compound & symmetry & system & theory & average volume per atom [Å³ per atom] \\
\hline
Co$_{4}$P$_{4}$SeS$_{3}$ & R3 & under biaxial strain of -1.2% in the (10$\bar{1}$0) plane & r2SCAN meta-GGA & 13.3 \\
Ti$_{5}$S$_{2}$Se$_{6}$Te$_{2}$ & P3m1 & under biaxial strain of -1% in the (0001) plane & vdW-DF3-opt2 & 21.7 \\